Au(111) on KCl(110) (rock salt structure); r2SCAN+rVV10 with HSE06 band edges; electron barrier: 3.59 eV
CaCu in Cmcm, #63, at the lattice parameters of CaAu; DFT (PBEsol); lowest optical phonon at the zone centre (negative if imaginary): 114.7 cm⁻¹
ScZnIn2 in Cmcm, #63; r2SCAN meta-GGA; mean Bader basin volume (Sc): 12.7 Å³; mean Bader basin volume (Zn): 19.3 Å³; mean Bader basin volume (In): 24.9 Å³
Bi3InS6 in R3m, #160; r2SCAN+rVV10; shear modulus: 17 GPa; Young's modulus: 43 GPa
CuAl(001) [C2/m]/BaPd(010) [Cmcm] interface; r2SCAN+rVV10; work of separation: 1.69 J/m²; shortest distance across: 2.53 Å; contact potential: 2.32 eV
m-ZrO2, Cl–Ge defect pair (Cl_O–Ge_Zr); HSE06 hybrid DFT (remark: Cl_O–Ge_Zr(+5) may not be converged; the host may rearrange around Cl_O–Ge_Zr(+5); the host may rearrange around Cl_O(+3)); binding energy (positive if they attract) (Cl_O(+3) + Ge_Zr(+1) + h⁺ → Cl_O–Ge_Zr(+5)): 1.05 eV
LiSc2BiO6 in R3, #146, ε_biax = -2.25% in the (0001) plane, all other strains zero; r2SCAN meta-GGA (remark: doubtful); hole mass (harmonic mean over directions): 1.850 m_e
NaBe2Zn2P3 in R3m, #160, R3m-ordered, unlike-pair fraction 67%; DFT (PBEsol); bulk modulus: 61 GPa
Rb2CoNp3O12 in R-3m; r2SCAN meta-GGA; energy above hull: 62 meV/atom; cohesive energy: 5.51 eV/atom; density: 6.36 g/cm³; formation energy with spin-orbit coupling: -2.598 eV/atom
BaSr2ZrO5 in Immm; r2SCAN meta-GGA; energy above hull: 58 meV/atom; cohesive energy: 6.10 eV/atom; density: 5.38 g/cm³
Ga8P5As3 in R3m, #160, neutral vacant P site (site 4 of 5), supercell of 48 atoms; r2SCAN meta-GGA; mean outward shift of the defect site's first shell of neighbours: -0.145 Å; largest shift of a host atom: 0.452 Å
Al2B3N5 in I-4m2; HSE06 hybrid DFT; calculated band gap: 3.77 eV
Ca2Pd4P3 in I-4m2, #119; r2SCAN meta-GGA; elastic constant (C11): 169 GPa; elastic constant (C12): 81.8 GPa; elastic constant (C13): 83.2 GPa; elastic constant (C33): 193 GPa; elastic constant (C44): 32.1 GPa; elastic constant (C66): 32.9 GPa
SrAg3Ni4O12 in Im-3, #204; r2SCAN meta-GGA; mean spins with what they induce (Ni): 0.75 μB
Ag3P11 in Cm, #8; r2SCAN + spin-orbit coupling (remark: The undoped crystal's own electrons and holes change the coefficient by 10 μV/K or more up to 10¹⁸ per cm³ at 900 K, and the second set's often at heavier doping and lower temperature too. Those values hang on the gap, and on giving electrons and holes the same relaxation time. r2SCAN usually makes a gap too narrow. HSE06 gives these bands a gap of 1.44 eV); undoped carriers of each sign (600 K): 5.7e+15 per cm³; undoped carriers of each sign (900 K): 2.7e+17 per cm³
RuO2 contact on AlN(0001); r2SCAN with HSE06 band edges (remark: this method failed its lab check); electron barrier: 4.64 eV; hole barrier: 0.97 eV
Sr2VO3(PO4) in Cm, #8; r2SCAN meta-GGA; static dielectric constant: 7.7
GaSb(110) [F-43m]/GeSe(001) [Pnma] interface; r2SCAN+rVV10; work of separation: 0.38 J/m²; shortest distance across: 2.49 Å; interface dipole: -0.08 eV
PaTiI6 in P-31m; r2SCAN+U+rVV10; electron mass (in the ab plane): 45 m_e; electron mass (along c): 2.6 m_e
Ti2Co2Au in P4/mbm, #127; r2SCAN meta-GGA; field gradient Vzz (Ti): 3.04 ×10²¹ V/m²; field gradient's asymmetry (Ti): 0.15; quadrupole coupling size (Ti): 18.2 MHz; highest NQR line (Ti): 3.89 MHz; field gradient Vzz (Co): 5.29 ×10²¹ V/m²; field gradient's asymmetry (Co): 0.02
CaPb3 in Pm-3m, #221; PBEsol + spin-orbit coupling; electron phonon coupling lambda: 0.42; three lowest branches share of lambda: 29 %; superconducting temperature: 0.17 K; superconducting temperature anisotropic: 0.15 K; superconducting temperature by McMillan's formula: 0.19 K; superconducting temperature by Allen and Dynes formula: 0.20 K; vs experimental value: superconducting temperature 0.65 K (L1_2)
Pu2I5 in C2/c, #15; r2SCAN+U; states at the Fermi level per eV per atom of its element (Pu 6d): 0.074; states at the Fermi level per eV per atom of its element (Pu 5f): 3.74; states at the Fermi level per eV per atom of its element (I 5p): 0.064
PbPd2O4 in I41/a, #88; r2SCAN meta-GGA; electrons per atom (filled shells, O 2p): 4.8; band centre from the Fermi level (filled shells, O 2p): -4.38 eV
YbHf2H7 in I4mm, #107; r2SCAN meta-GGA; permittivity at 633 nm (ε1): 0.35; permittivity at 633 nm (ε2): 11